[r2SCAN+rVV10] CuZn(110) on Sr2TiO4(001) (K2NiF4 structure) (remark: this method failed a lab check: a work of adhesion's change between two substrates): interfacial cleavage energy = 0.890 J/m2
[r2SCAN+rVV10] Im-3m Cr(110) on P63/mmc WSe2(0001) (remark: this method failed a lab check: work of separation): work of separation (WoS) = 1.23 J/m2
[r2SCAN+rVV10] Cr(110)/ZrSiO4(100) interface (remark: this method failed a lab check: a work of adhesion's change between two substrates): interfacial cleavage energy = 1.42 J/m2, effective work of adhesion min(W_sep, 2γ_metal) = 1.42 J/m2, Young's contact angle = 123 deg
[r2SCAN+rVV10] I-42d ZnSnP2(110) on F-43m GaAs(110): work of separation (WoS) = 1.81 J/m2, smallest cross-interface atomic separation = 2.34 Å, dipole-induced potential shift at the interface = 0.0725 eV
[r2SCAN+rVV10] R-3c InF3(01-12) on P-3m1 Mg3Nb6O11(0001): work of separation (WoS) = 2.13 J/m2, smallest cross-interface atomic separation = 1.93 Å, dipole-induced potential shift at the interface = 2.58 eV
[r2SCAN+rVV10] 1T'-MoTe2(001)/cubic CoSi2(110): work of separation (WoS) = 1.02 J/m2, smallest cross-interface atomic separation = 2.41 Å, contact potential difference Φ(MoTe2) − Φ(CoSi2) = -0.310 eV
[r2SCAN+rVV10] δ-Ni2Si(001)/antifluorite Na2Te(110) (remark: this method failed a lab check: work of separation): work of separation (WoS) = 1.25 J/m2